DFT results

| Formula | Space group | Case | observed | Theory | Remark | Result |
|---|---|---|---|---|---|---|
| Sr<sub>2</sub>CaInO | P4/mmm, no. 123 | - | - | MS-PBEl | - | formation energy -1.3 eV/atom |
| YbPdZn | Pnma, no. 62 | - | - | r²SCAN | - | mean Bader charge (Yb) 1.37 e; mean Bader charge (Pd) -1.27 e; mean Bader charge (Zn) -0.10 e |
| Cs3Tb2DyTe6 (cesium terbium dysprosium telluride) | #12 | - | - | HSE06 | 4f levels left out | calculated least direct gap 2.52 eV; calculated band gap with spin-orbit coupling 1.58 eV; calculated least direct gap with spin-orbit coupling 2.38 eV |
| TaW<sub>7</sub> | Cmmm, no. 65 | - | - | GAM | - | density of states within about 0.2 eV of the Fermi level 0.320 states/eV per atom; energy relative to the Immm structure 1.72 meV/atom |
| BaDyCuTe<sub>3</sub> | Cmcm, no. 63 | - | - | r²SCAN+rVV10 | - | quadrupole coupling size (Cu) 3.01 MHz; highest NQR line (Cu) 1.72 MHz |
| Na<sub>3</sub>Cr<sub>2</sub>TiS<sub>6</sub> | C2/m, no. 12 | - | - | HSE06 | - | calculated band gap 2.0 eV |
| K<sub>2</sub>YPuO<sub>4</sub> | P2/m, no. 10 | - | - | r²SCAN | - | volume 17 Å³/atom |
| LaOH | F-43m, no. 216 | - | - | PBE0 | - | calculated band gap 5.6 eV |
| Y<sub>2</sub>Rh<sub>2</sub>Si<sub>3</sub> | Cmcm, no. 63 | - | - | r²SCAN | - | absorption of a small sphere in water (400 to 700 nm) 16 μm²/μm³; absorption of a small sphere in water (700 to 1350 nm) 5.4 μm²/μm³ |
| aluminium tantalate (AlTaO<sub>4</sub>) | Pnc2, no. 30 | - | - | r²SCAN | - | elastic constant (C44) 86.5 GPa; elastic constant (C55) 78.7 GPa; elastic constant (C66) 123 GPa |
| Mg2AuAg | Fm-3m | (110) surface, 6.9 Å film | - | r²SCAN | - | mean distance to the nearest neighbour 2.788 Å; distance between the film's outermost nuclei 4.699 Å; shortest distance between two atoms 2.722 Å |
| RbLi6OsO6 (rubidium lithium osmium oxide) | #166 | - | - | r²SCAN shifted to the HSE06 gap | - | onset of direct absorption at 1 per μm 3.26 eV; calculated onset above band gap 0.03 eV; onset of direct absorption at 10 per μm 3.30 eV; direct absorption at 589 nm 0.00 per μm; efficiency of an ideal solar cell 0.5 μm thick by direct absorption 1.3 % |
| Sc<sub>4</sub>RuIr | P4/mmm, no. 123 | - | - | r²SCAN | - | electrons per atom (filled shells, Sc 3d) 1.8; band centre from the Fermi level (filled shells, Sc 3d) -2.09 eV; electrons per atom (filled shells, Ru 4d) 7.5; band centre from the Fermi level (filled shells, Ru 4d) -2.36 eV; electrons per atom (filled shells, Ir 5d) 8.1; band centre from the Fermi level (filled shells, Ir 5d) -3.48 eV |
| VIrGe | P-6m2, no. 187 | - | - | r²SCAN | - | states at the Fermi level 0.60 per eV per atom |
| Be4TeS3 | Pm | - | - | DD-r²SCANH | - | calculated smallest direct gap 3.155 eV |
| CsCdPuSe<sub>3</sub> | Cmcm, no. 63 | - | - | r²SCAN+rVV10 | - | formation energy -1.5 eV/atom |
| Pm-3m Pd3Sn(110) on F-43m BAs(110) | - | - | - | r²SCAN+rVV10 with HSE06 band edges | this method failed a lab check: a barrier's change between two metals on one substrate | electron barrier 1.44 eV; hole barrier 0.32 eV |
| BaSrGa<sub>2</sub>Si<sub>2</sub> | P-3m1, no. 164 | - | - | r²SCAN | - | electrons per atom (filled shells, Ba 5p) 6.0; band centre from the Fermi level (filled shells, Ba 5p) -13.83 eV; electrons per atom (filled shells, Ga 4s) 1.1; band centre from the Fermi level (filled shells, Ga 4s) -7.51 eV; electrons per atom (filled shells, Ga 4p) 2.7; band centre from the Fermi level (filled shells, Ga 4p) -3.23 eV |
| CuZn<sub>4</sub> | I4/m, no. 87 | - | - | r²SCAN | - | resistivity times mean free path along worst axis 8.34 ×10⁻¹⁶ Ω m² |
| AlB2-type MnB2 | P6/mmm | - | formation enthalpy = -94.14 kJ/mol (298 K) | r²SCAN+D4 | - | formation energy -0.4 eV/atom |
| CsBaSrO6I | R3 | - | - | r²SCAN | - | volume 19 Å³/atom |
| Y<sub>4</sub>Co<sub>4</sub>Ga (001) | C2/m, no. 12 | YCo-terminated, with Y beneath | - | r²SCAN | - | tensile surface stress averaged over directions 1.3 N/m |
| SrIrSi (001) | P2<sub>1</sub>3, no. 198 | film thickness 6.4 Å | - | SOGGA | - | work function 3.4 eV |
| chalcopyrite ZnSnN2 | I-42d | Ni on Sn's site | - | r²SCAN with HSE06 band edges | - | transition level above valence band (+2/+1) 0.24 eV; transition level below conduction band (+2/+1) 0.93 eV; transition level above valence band (+1/0) 0.66 eV; transition level below conduction band (+1/0) 0.51 eV; transition level above valence band (0/-1) 0.95 eV; transition level below conduction band (0/-1) 0.22 eV |